Simulation summary

Compound  Symmetry  System  Functional  Result
monoclinic DyTaO₄ (dysprosium tantalum oxide)  C2/c  (010) facet  DFT (r2SCAN)  specific surface energy 0.83 J/m2
Ga7AlP6As2  Cmm2  Si substituting for As, 1 in 4  hybrid DFT (HSE06)  computed largest energy gap near the Fermi level 1.319 eV; computed highest occupied to lowest unoccupied eigenvalue gap 0.000 eV; largest on-site spin moment 0.219 μ_B
cubic MgPdAgIn intermetallic  F4̄3m  -  DFT (r2SCAN)  Pd 4d PDOS at EF (states/eV/Pd atom) 0.19; Ag 4d PDOS at EF (states/eV/Ag atom) 0.044; In 5s PDOS at EF (states/eV/In atom) 0.081; In 5p PDOS at EF (states/eV/In atom) 0.54
orthorhombic Sr₂Ta₂O₇ (strontium tantalum oxide)  Cmcm  -  DFT (r2SCAN)  electron effective mass 0.91 m_e
Ca3Ag8Au  R3m  -  DFT (r2SCAN)  ε1 at 633 nm -12; dielectric loss factor ε″ at 633 nm wavelength 7.1
cubic Fr₂RbLaF₆ (francium rubidium lanthanum fluoride)  Fm3̄m  -  DFT (r2SCAN)  E(VB) − E(VB−1) 0.00 eV
cubic Ir₃Si₇ (iridium silicide)  Im3̄m  (110) facet, half a plane of Si termination above IrSi, from the bulk band edges  DFT (r2SCAN)  surface ionization potential (IP) 4.70 eV
orthorhombic NiScAlO₄ (nickel scandium aluminum oxide)  Imma  -  r2SCAN+U  ΔE to next VB (same spin) 0.29 eV